Computed values

A Se interstitial (Seᵢ) in BaGa₂Se₄ (Cccm) was studied in r²SCAN+rVV10 with HSE06 band edges, where its (+2/0) defect level above the top of the valence band equals 0.91 eV, its (+2/0) defect level below the bottom of the conduction band equals 1.90 eV, its (0/-1) defect level above the top of the valence band equals 2.48 eV and its (0/-1) defect level below the bottom of the conduction band equals 0.33 eV.